Q: What does r²SCAN shifted to the HSE06 gap give for triclinic ordered Hf₀.₂₅Zr₀.₇₅O₂ (P-1)?
A: The refractive index at long wavelengths is 2.10, the electronic permittivity is 4.42, the refractive index at 589 nm is 2.14, the birefringence at long wavelengths is 0.078, the birefringence at 589 nm is 0.084 and the Abbe number is 41.

Q: What does PET-OMat-S (machine-learned potential) give for orthorhombic CaFeIrGe₂ (F222) (F222 atomic arrangement)?
A: The shear modulus (Hill average) is 54.42 GPa, the Young's modulus (Hill average) is 139.0 GPa, the highest zone-centre vibration of the computed cell is 289.3 cm⁻¹, the energy relative to the I-4m2 order is -7.483 meV/atom, the Poisson's ratio (Hill average) is 0.277 and the longitudinal speed of sound in a polycrystal is 4.638 km/s.

Q: What does r²SCAN with spin–orbit coupling give for tetragonal Ta₂MoCo₉ (P4/mmm)?
A: The magnetic anisotropy constant is -0.098 MJ/m³, the magnetic anisotropy energy is -0.0095 meV per magnetic atom and the spin magnetisation is 0.38 T.

Q: What does AM05 give for rhombohedral Ta₃V₃CrGa (R3) (remark: doubtful: it includes the strain energy of another functional's geometry)?
A: The energy of formation is -0.06 eV per atom.

Task: estimate the r²SCAN with HSE06 band edges result for Cl on O's site in Sc2Mo3O12 (Pbcn) (site 8d at 0.17 0.36 0.2) (remark: further charges may be stable).
Answer: unpaired electrons (charge +1) 0.00 and unpaired electrons (charge 0) 1

Q: What does r²SCAN give for Ca3Al2(SeO3)6 (R-3c)?
A: The rms displacement at 298 K (Ca, c) is 0.100 Å, the rms displacement at 298 K (Ca, perpendicular to c) is 0.087 Å, the rms displacement at 298 K (Al, c) is 0.086 Å, the rms displacement at 298 K (Al, perpendicular to c) is 0.073 Å, the rms displacement at 298 K (Se, c) is 0.085 Å and the rms displacement at 298 K (Se, perpendicular to c) is 0.079 Å.

Task: estimate the r²SCAN result for Y3PtSi3 (Imm2).
Answer: net moment 0.04 μB per atom

Q: What does G0W0 with spin-orbit coupling give for cubic ordered Cd₀.₇₅Zn₀.₂₅Se (P-43m)?
A: The computed band gap is 1.77 eV.

Q: What does r²SCAN+rVV10 give for Cs6AgAu2I3 (C2/m)?
A: The volume is 52.0 Å³ per atom.

Q: What does r²SCAN give for orthorhombic SrTiSi₂O₇ (Cmcm)?
A: The isochoric specific heat at 298 K is 0.610 J/(g K).

Task: estimate the r²SCAN+rVV10 result for orthorhombic RbLaZnTe₃ (Cmcm).
Answer: field gradient Vzz (Rb) -0.39 ×10²¹ V/m², field gradient's asymmetry (Rb) 0.49, quadrupole coupling size (Rb) 1.26 MHz, highest NQR line (Rb) 0.654 MHz, field gradient Vzz (La) 4.07 ×10²¹ V/m² and field gradient's asymmetry (La) 0.08

Q: What does r²SCAN give for Mn2As2O7 (C2/m) (remark: not the ground state)?
A: The net moment is 0.91 μB per atom.